## Gd2WO6 (space group P212121, no. 19)
r2SCAN+rVV10 results
remark: the magnetic order is undecided
total spin moment: 0.00 μB per formula unit

## Ca2YAu (space group P4mm, no. 99)
r2SCAN meta-GGA results
total spin moment: 0.41 μB per formula unit

## MnFePt (space group I4mm, no. 107)
DFT (PBEsol) results
total spin moment: 0.00 μB per formula unit

## CrVF4 (space group C2/m, no. 12)
r2SCAN+U results
total spin moment: 1.00 μB per formula unit